a fit to the RPA's screening (on r2SCAN's bands) gives anatase (TiO$_2$) a range-separation parameter of 1.39 Å⁻¹. r2SCAN meta-GGA gives tetragonal RbAlF$_2$Cl$_2$ (space group P4/mmm) a Voigt–Reuss–Hill shear modulus of 37.82 GPa, an aggregate Young's modulus Y (VRH) of 93.45 GPa, a single-crystal elastic constant C11 of 137.0 GPa, a single-crystal elastic constant C12 of 23.04 GPa, a single-crystal elastic constant C13 of 32.06 GPa and a single-crystal elastic constant C33 of 88.93 GPa. Experiment gives Y2FeSbO7 (pyrochlore, Fd-3m) a density of 5.811 g/cm³ (powder, calculated from X-ray cell). r2SCAN+U gives orthorhombic Y$_2$FeSbO$_7$ (space group Imma) a distance to the convex hull of 0.0 meV per atom, a density of 5.79 g/cm³ and an energy of formation including the spin-orbit interaction of -2.800 eV atom⁻¹. r2SCAN+D3(BJ) gives a 2D form of orthorhombic ErSeI (space group Pmmn) (2L) (remark: not the ground state) a net magnetization of 1.0 μB/atom. HSE06 hybrid DFT predicts that GaAlSb2 (space group R3m) (carriers: electrons) has an effective mass m* of electrons along the axis of smallest mass from the HSE06 hybrid functional of 0.07 m_e, a HSE06 electron effective mass along the heaviest direction of 0.12 m_e, an assured m*$_{DOS}$,e (HSE06) of 0.08 m_e, a HSE06 conduction-band complexity factor of 0.9, an assured electron Fermi-surface complexity factor N$_v$*K* at the HSE06 level of 0.9 and a smallest HSE06-calculated vertical energy difference between the electron band and the next band near the CB edge of 0.95 eV. r2SCAN meta-GGA gives monoclinic Ge$_2$SnC$_2$ (space group C2/m) a cell volume per atom of 15 Å³/atom. HSE06 + SOC predicts that mobile holes (h⁺) in cubic perovskite RbPbF$_3$ has an absolute Seebeck coefficient S(T = 900 K) at doping level N = 1e+18 cm⁻³ of 498 μV K⁻¹, an absolute Seebeck coefficient S(T = 900 K) at doping level N = 1e+19 cm⁻³ of 303 μV K⁻¹ and an absolute Seebeck coefficient S(T = 900 K) at doping level N = 1e+20 cm⁻³ of 131 μV K⁻¹. DFT-LDA gives a (100) slab of ZrAgAl (approximately 11 Å thick, with Pd on the outermost Ag sites) an electronic density of states near the Fermi level (within about 0.2 eV) of 0.758 states/eV per atom.